Computed values

formula	symmetry	case	theory	theoretical band gap [eV]	lab value
Mg5Ag4Zn2	#2	-	r2SCAN	0.00	-
PtNiSb4	P2/m	-	PBEsol	0.00	-
Ni3Te4	#227	-	HSE06	0.00	-
La2SiO5	#15	under biaxial strain of -3% in the (001) plane	AM05	4.22	La2SiO5 (P21/c): optical gap 4.94 eV (undoped, indirect Tauc plot, diffuse reflectance)